First-principles data

| crystal | symmetry | system | experiment | method | remark | result |
|---|---|---|---|---|---|---|
| Au2GaPb2 | Cmc21 | - | - | DFT (r2SCAN) | - | a-axis lattice constant 4.321 angstrom; length of lattice vector b 13.69 angstrom; c-axis lattice parameter 8.723 angstrom; theoretical density 11.30 g cm⁻³; mean distance to the closest neighbouring atom 2.720 angstrom; smallest first-neighbour distance of gallium 2.599 angstrom |
| Zr₄AgS₈ | F4̄3m | - | - | DFT (r2SCAN) | - | unscreened Drude plasma frequency ħω_p 2.06 eV; lowest plasmon energy 18.85 eV; onset of interband transitions 0.36 eV; percentage of solar radiation absorbed by an opaque slab 73 %; visible transmittance T_vis at a film thickness of 10 nm 56 %; avg. Im ε_inter for λ from 800 to 2500 nm 2.0 |
| Al₃Si₂O₁₀H₃ | P1̄ | - | - | DFT (r2SCAN) | - | energy separation between the two highest valence bands 0.00 eV |
| Ir₂Rh₅Co | I4/mmm | - | - | DFT (r2SCAN) | - | shortest Co–Rh bond length 2.66 angstrom; nearest-neighbour Rh–Rh distance 2.66 angstrom; shortest Rh–Ir bond length 2.68 angstrom |
| ThTe₃ | P2₁/m | T = 600 K | - | r2SCAN+rVV10 | - | median heat-carrier speed in the least thermally conductive direction 0.91 km/s; median phonon lifetime (heat-carrying modes, minimum-κ direction) 29 ps |
| Ag2ZnSiSe4 | I-4 | - | - | DFT (r2SCAN) | signs depend on the cell's orientation | electronic contribution to the electro-optic coefficient r41 -2.21 pm/V; electronic contribution to the electro-optic coefficient r63 -2.11 pm/V; electronic contribution to the electro-optic coefficient r51 0.50 pm/V; electronic contribution to the electro-optic coefficient r13 0.48 pm/V |
| Zr6RuZn | I4/mmm | - | - | DFT (r2SCAN) | - | interband contribution to ε_2 at 3 eV 16; interband contribution to ε_2 at 5 eV 8.9 |
| MnMgF₄ | C2/c | - | - | r2SCAN+U | - | incompressibility 87 GPa |
| ScAl₃ (111)/BaTe (100) contact | - | - | - | r2SCAN+rVV10 with HSE06 band edges | this method failed a lab check: a barrier's change between two metals on one substrate | barrier height Φ_Bn 0.555 eV; barrier height Φ_Bp 1.49 eV |
| PaSr₂Na₃Te₆ | C2/m | - | - | r2SCAN+rVV10 | - | avg. Bader vol. (Na) 10.4 Å³; avg. Bader vol. (Sr) 20.2 Å³; avg. Bader vol. (Pa) 22.3 Å³; avg. Bader vol. (Te) 51.6 Å³ |
| VTaCuS₄ | Imma | - | - | DFT (r2SCAN) | - | E_f -1.05 eV/atom |
| Li₃SbS₃ | Pna2₁ | - | - | DFT (r2SCAN) | - | 1D u_rms(Li) at 0 K 0.101 angstrom; 1D u_rms(Sb) at 0 K 0.042 angstrom; 1D u_rms(S) at 0 K 0.058 angstrom |
| Fe₂Ca₃O₅Cl₂ | I4/mmm | - | - | r2SCAN+U+rVV10 | has imaginary modes; without LO-TO splitting | highest Γ-point phonon frequency 792 1/cm |
| Ti₃Te₄(401̄) surface | C2/m | outermost layer half a plane of TiTe₂, subsurface Ti | - | r2SCAN+rVV10 | - | outward relaxation of surface Ti atoms relative to the slab center -0.41 angstrom; outward relaxation of surface Te atoms relative to the slab center 0.05 angstrom |
| Zn₄ScSr | Pmmm | - | - | PET-OMat-S (machine-learned potential) | - | minimum optical phonon frequency ω_min at the Γ point (imaginary modes negative) 76.68 1/cm |
| Sn₂CaBaCl₈ | P1̄ | - | - | r2SCAN+rVV10 | - | energy above the ground-state hull 68 meV atom⁻¹; cohesive energy 3.82 eV/atom; theoretical density 3.16 g cm⁻³; formation energy with SOC -1.995 eV/atom |
| CaScB4 | P6/mmm | - | - | DFT (r2SCAN) | - | G 154 GPa; elastic modulus 348 GPa |
| In₆S₇ | P2₁/m | - | - | HSE06+SOC | - | Seebeck coefficient along the most conductive principal axis at 600 K without doping -217 uV/K; Seebeck coefficient along the most conductive principal axis at 900 K without doping -167 uV/K; undoped Seebeck coefficient along the second-best conducting direction at 600 K 210 uV/K; undoped Seebeck coefficient along the second-best conducting direction at 900 K 136 uV/K; zero-doping Seebeck coefficient at 600 K in the third most conductive principal direction -297 uV/K; zero-doping Seebeck coefficient at 900 K in the third most conductive principal direction -290 uV/K |
| non-crystalline TiO (atomic ratio Ti:O = 33.3:66.7) | - | S_{Ti} | - | hybrid DFT (HSE06) | this method missed its lab check; a learned potential made the glass | 1σ site-to-site variation in the vertical trap level above E_V, charge state change 0 to +1 0.23 eV |
| Bi | P3̄m1 | non-spin-polarized | Bi (native bismuth, R-3m): density 9.8 g/cm³ | optB86b-vdW | - | theoretical density 9.35 g cm⁻³; density of states at the Fermi energy 0.284 per eV per atom |
| Ir₃NiCa₂Sb₄ | P4̄m2 | - | - | DFT (r2SCAN) | - | EFG V_zz (Ca) 0.71 ×10²¹ V/m²; η_Q(Ca) 0.87; size of the Ca NMR quadrupolar coupling C_Q 0.696 MHz; highest ν_NQR(Ca) 0.137 MHz; EFG V_zz (Ni) 1.08 ×10²¹ V/m²; η_Q(Ni) 0.00 |
| AsAt₃ | R3̄ | - | - | rVV10 | doubtful | effective mass of electrons 0.24 m_0 |
| Y2RuPd | P4/mmm | - | - | DFT (r2SCAN) | - | Re ε_r at 633 nm wavelength 0.56; imaginary permittivity ε″ at 633 nm 13 |
| NbRbCsCl₆ | P3̄1c | - | - | hybrid DFT (HSE06) | - | magnitude of the largest Nb magnetic moment within atomic spheres 0.64 Bohr magnetons |